Calculated properties

| crystal | space group | functional | result |
|---|---|---|---|
| BaCuV2O7 | Pnma, No. 62 | r2SCAN meta-GGA | magnetic moment at the Cu site 0.68 μB |
| CuZnRuO4 | Imma | r2SCAN+U | magnetic moment at the Ru site 1.19 μB |
| Ce7Rh3 | P6_3mc, No. 186 | r2SCAN meta-GGA | magnetic moment at the Rh site -0.07 μB |
| LaCo2GeP | I4mm, No. 107 | r2SCAN meta-GGA | magnetic moment at the Co site 0.91 μB |
| NiTaO4 | P2/c | r2SCAN+U | magnetic moment at the Ni site 1.07 μB |
| CoPt5 | C2/m, No. 12 | r2SCAN meta-GGA | magnetic moment at the Co site 2.31 μB |
| Cs2Pu2O7 | C2/m, No. 12 | r2SCAN meta-GGA | magnetic moment at the Pu site 1.74 μB |
| Hf3Co2Cu | Cmmm, No. 65 | r2SCAN meta-GGA | magnetic moment at the Co site 1.46 μB; magnetic moment at the Cu site -0.09 μB |
| Zr2Cu2Ga | Immm | r2SCAN meta-GGA | magnetic moment at the Zr site 0.29 μB; magnetic moment at the Cu site 0.05 μB |
| Co2Rh5Pt5 | C2/m, No. 12 | r2SCAN meta-GGA | magnetic moment at the Co site 2.32 μB |
| Ti2CrAu | P4/mmm | r2SCAN meta-GGA | magnetic moment at the Ti site -0.45 μB; magnetic moment at the Cr site 1.22 μB |
| Ti2NiIr2AuAl2 | P-4m2, No. 115 | r2SCAN meta-GGA | magnetic moment at the Ti site 0.14 μB; magnetic moment at the Ni site 0.57 μB |